Computed values

PET-MAD-S 1.6 (machine-learned potential) gives Ta2SrP2O11 in Cm, #8 a unit-cell volume (Z = 2) of 441.1 Å³ and a volume per atom of 13.78 Å³.
r²SCAN predicts that Ga3Ca7N2 in Cmmm, #65 has a unit-cell volume of 553.2 Å³ and a number of atoms in the cell of 24.
r²SCAN gives TlHgMg2Li4 in P-4m2, #115 a unit-cell volume (8 atoms) of 151.3 Å³ and a volume per atom of 18.91 Å³.
LDA gives tetragonal AuCsCl3 perovskite in I4/mmm, #139 a unit-cell volume of 536.4 Å³ and a number of atoms in the cell of 20.
r²SCAN gives WSi in P4/nmm, #129 a unit-cell volume (Z = 2) of 55.97 Å³ and a volume per atom of 13.99 Å³.
PBE+D3(BJ) predicts that W4S7Se in Cm, #8 has a unit-cell volume of 425.4 Å³ and a number of atoms in the cell of 24.
r²SCAN predicts that Nb4Zr in R-3m, #166 has a unit-cell volume (hexagonal axes) of 283.2 Å³ and a number of atoms in the cell of 15.
LDA predicts that V2Mg3O8 in R-3m, #166 has a unit-cell volume (hexagonal axes, 39 atoms) of 417.4 Å³ and a volume per atom of 10.70 Å³.
r²SCAN gives V3Sr5O13 in P-3, #147 a unit-cell volume (Z = 2) of 638.4 Å³.
SevenNet-0 (machine-learned potential) predicts that CdRb4P2 in R-3m, #166 has a unit-cell volume (hexagonal axes) of 889.1 Å³ and a number of atoms in the cell of 21.
r2SCAN+U gives PuULi2Br8 in P2/m, #10 a unit-cell volume (Z = 1) of 383.8 Å³.
r2SCAN+rVV10 gives Tc3CsTe6 in P-1, #2 a unit-cell volume (Z = 2) of 652.8 Å³.
r²SCAN gives Li2K5Te2 in P4/nmm, #129 a unit-cell volume of 811.6 Å³, a number of atoms in the cell of 18 and a volume per atom of 45.09 Å³.
PET-OMAD-S (machine-learned potential) gives TiNb2Ta2C5 in Cm, #8 a unit-cell volume (Z = 2) of 215.6 Å³.
PW91 predicts that GaLiO2 in R3m, #160 has a unit-cell volume (hexagonal axes) of 136.9 Å³ and a number of atoms in the cell of 12.
r²SCAN gives Zr3O in P-31m, #162 a unit-cell volume (8 atoms) of 144.6 Å³ and a volume per atom of 18.08 Å³.
PET-MAD-S 1.6 (machine-learned potential) predicts that Sc4AgCu2Ga in R-3m has a unit-cell volume (hexagonal axes) of 435.3 Å³, a number of formula units Z of 3 and a volume per atom of 18.14 Å³.
r²SCAN gives half-Heusler PdYSb a unit-cell volume (Z = 4) of 284.5 Å³.
r2SCAN+rVV10 gives SnTaTi2 in P4_2/mmc, #131 a unit-cell volume of 143.5 Å³, a number of atoms in the cell of 8 and a volume per atom of 17.94 Å³.
r2SCAN+U gives CrUO4 in Pbcn a unit-cell volume (Z = 4) of 294.0 Å³.
PET-OMAD-S (machine-learned potential) predicts that Cd4MgAgLa in P4/mmm, #123 has a unit-cell volume of 170.4 Å³ and a number of formula units Z of 1.
PBEsol predicts that SnS in P2_12_12_1, #19 has a unit-cell volume (Z = 8) of 384.8 Å³.
r²SCAN predicts that NiLuP in P6_3/mmc, #194 has a unit-cell volume (Z = 2) of 95.10 Å³.
r²SCAN predicts that CuLi2SiP in Pmm2, #25 has a unit-cell volume (5 atoms) of 87.55 Å³ and a volume per atom of 17.51 Å³.